1. Y3ZrO in #221: DFT (LDA) density of electronic states g(E) within roughly 0.2 eV on either side of the Fermi level 1.095 states/eV per atom
2. TiCdGa2 in P4/mmm: MS2 density of electronic states g(E) within roughly 0.2 eV on either side of the Fermi level 0.361 states/eV per atom, mean Fermi speed 5.937 10⁵ m/s